r²SCAN+rVV10 predicts that Sn$_{5}$Sb$_{4}$As in I4/mmm, no. 139 has an absorption cross section per unit volume of a small sphere in water from 400 to 700 nm of 5.8 μm²/μm³ and an absorption cross section per unit volume of a small sphere in water from 700 to 1350 nm of 1.9 μm²/μm³.
r2SCAN predicts that La$_{6}$RuRhIn$_{2}$ in R$\bar{3}$, no. 148 has an absorption cross section per unit volume of a small sphere in water from 400 to 700 nm of 19 μm²/μm³ and an absorption cross section per unit volume of a small sphere in water from 700 to 1350 nm of 5.1 μm²/μm³.
r2SCAN gives Mg$_{2}$IrAl$_{3}$ in P6$_{3}$/mmc, no. 194 an absorption cross section per unit volume of a small sphere in water from 400 to 700 nm of 13 μm²/μm³ and an absorption cross section per unit volume of a small sphere in water from 700 to 1350 nm of 6.5 μm²/μm³.
r2SCAN gives GaNbS$_{2}$ in P$\bar{6}$m2, no. 187 an absorption cross section per unit volume of a small sphere in water from 400 to 700 nm of 9.6 μm²/μm³ and an absorption cross section per unit volume of a small sphere in water from 700 to 1350 nm of 2.5 μm²/μm³.
r2SCAN predicts that Sc$_{4}$Pt$_{2}$Ag in R$\bar{3}$m, no. 166 has an absorption cross section per unit volume of a small sphere in water from 400 to 700 nm of 23 μm²/μm³ and an absorption cross section per unit volume of a small sphere in water from 700 to 1350 nm of 7.2 μm²/μm³.
r2SCAN predicts that ZrTa$_{5}$ in Cmmm, no. 65 has an absorption cross section per unit volume of a small sphere in water from 400 to 700 nm of 20 μm²/μm³ and an absorption cross section per unit volume of a small sphere in water from 700 to 1350 nm of 3.2 μm²/μm³.
r2SCAN predicts that Co$_{2}$Ga in I4/mmm, no. 139 has an absorption cross section per unit volume of a small sphere in water from 400 to 700 nm of 22 μm²/μm³ and an absorption cross section per unit volume of a small sphere in water from 700 to 1350 nm of 6.2 μm²/μm³.
r2SCAN predicts that LaPd$_{2}$Al$_{2}$ in I4/mmm, no. 139 has an absorption cross section per unit volume of a small sphere in water from 400 to 700 nm of 29 μm²/μm³ and an absorption cross section per unit volume of a small sphere in water from 700 to 1350 nm of 4.0 μm²/μm³.
r2SCAN predicts that ZrRuAu$_{2}$ in P4/mmm, no. 123 has an absorption cross section per unit volume of a small sphere in water from 400 to 700 nm of 7.1 μm²/μm³ and an absorption cross section per unit volume of a small sphere in water from 700 to 1350 nm of 1.9 μm²/μm³.
r2SCAN predicts that PdZnAl in I4mm, no. 107 has an absorption cross section per unit volume of a small sphere in water from 400 to 700 nm of 18 μm²/μm³ and an absorption cross section per unit volume of a small sphere in water from 700 to 1350 nm of 5.2 μm²/μm³.
r2SCAN gives YScTa$_{2}$Ge$_{2}$ in P4mm, no. 99 an absorption cross section per unit volume of a small sphere in water from 400 to 700 nm of 13 μm²/μm³ and an absorption cross section per unit volume of a small sphere in water from 700 to 1350 nm of 5.2 μm²/μm³.
r²SCAN+U gives NiRhO$_{4}$ in I4$_{1}$md, no. 109 an absorption cross section per unit volume of a small sphere in water from 400 to 700 nm of 25 μm²/μm³ and an absorption cross section per unit volume of a small sphere in water from 700 to 1350 nm of 10 μm²/μm³.
r2SCAN gives YRh$_{2}$Si$_{2}$ in P4/nmm, no. 129 an absorption cross section per unit volume of a small sphere in water from 400 to 700 nm of 21 μm²/μm³ and an absorption cross section per unit volume of a small sphere in water from 700 to 1350 nm of 6.5 μm²/μm³.
r2SCAN gives Sr$_{2}$PdSi$_{3}$ in Fmmm, no. 69 an absorption cross section per unit volume of a small sphere in water from 400 to 700 nm of 15 μm²/μm³ and an absorption cross section per unit volume of a small sphere in water from 700 to 1350 nm of 8.3 μm²/μm³.
r2SCAN predicts that Ti$_{4}$CAs$_{2}$N in P$\bar{3}$m1, no. 164 has an absorption cross section per unit volume of a small sphere in water from 400 to 700 nm of 14 μm²/μm³ and an absorption cross section per unit volume of a small sphere in water from 700 to 1350 nm of 5.6 μm²/μm³.
r2SCAN gives Sc2AgGa9 in P4/mmm an absorption cross section per unit volume of a small sphere in water from 400 to 700 nm of 8.3 μm²/μm³ and an absorption cross section per unit volume of a small sphere in water from 700 to 1350 nm of 2.3 μm²/μm³.